Calculated properties

Ni9Sb2As (P4/mmm) was studied in r²SCAN, where its closest Ni–As contact distance equals 2.50 Å, its shortest Ni–Ni bond length equals 2.50 Å and its closest Ni–Sb contact distance equals 2.59 Å.
Within r²SCAN+U+rVV10, MnIn$_{2}$SnCl$_{6}$ (R$\bar{3}$, no. 148) is found to have a magnitude of m$_{s}$(Mn) with SOC of 4.46 μB.
InBr (Cmcm, no. 63) was studied in r²SCAN+rVV10 shifted to the HSE06 gap, where its calculated optical absorption onset relative to E$_{g}$ equals 0.50 eV, its direct absorption edge (α = 10 μm⁻¹) equals 2.64 eV, its direct absorption coefficient at 589 nm equals 4.5 per μm and its theoretical maximum power conversion efficiency of a 0.5 μm thick solar cell from direct absorption equals 18.2 %.
Within r²SCAN+rVV10, BaBeSi (P6$_{3}$/mmc, no. 194) is found to have a mean atomic volume of 24.1 Å³ per atom.
Within r²SCAN+rVV10, K$_{7}$O$_{2}$Cl$_{3}$ (I4/mmm, no. 139) is found to have a m*$_{DOS}$ (electrons) of 0.49 mₑ, a N$_{c}$ at 300 K of 8.7e+18 cm^-3, a gap to the next-higher conduction band of 0.79 eV, a hole effective mass m$_{p}$* of 1.8 mₑ, a m$_{h}$* (DOS) of 5.4 mₑ and a N$_{V}$ (300 K) of 3.1e+20 cm^-3.
Rb2Bi2US6 (C2/m) was studied in HSE06, where its calculated energy gap equals 2.69 eV.
Within r²SCAN, Gd$_{4}$Al$_{4}$O$_{11}$ (Pm, no. 6) is found to have an energy above the hull (EAH) of 75 meV atom⁻¹, an energy of cohesion of 6.65 eV/atom and a volumetric mass density of 7.36 g/cm³.
SrAuAs (P$\bar{6}$m2, no. 187) (in the SrAuP lattice) was studied in SCAN, where its D(E) averaged from about 0.2 eV below to about 0.2 eV above E$_{F}$ equals 0.191 states/eV per atom.
Within r²SCAN, Mg11Zn4VSe16 (I4/mmm) is found to have a magnetization M of 0.09 μ_B/atom.
Within r²SCAN+U, MgMn$_{2}$O$_{4}$ (Cm, no. 8) is found to have an AFM ordering temperature (T$_{N}$) of 130 K, a mean-field estimate of the ordering temperature of 210 K, a Curie–Weiss θ of 94 K, a magnon bandwidth of 45 meV, a maximum magnon velocity v$_{max}$ of 3.6 km s⁻¹ and a minimum spin-wave velocity of 2.3 km s⁻¹. As measured, MgMn2O4 (I41/amd) has a Curie-Weiss temperature of -450 K. As measured, MgMn2O4 (spinel) has a Néel temperature of 49 K.
Within r²SCAN, the CsCl-type MnNi (110) surface is found to have a surface energy of 2.03 J m-2.
Within r²SCAN, the interchange of one Ir atom and one Mg atom in Mg$_{3}$IrO$_{6}$ (R$\bar{3}$, no. 148) (charge: 0) is found to have an E$_{f}$ (close antisite pair) of 3.71 eV.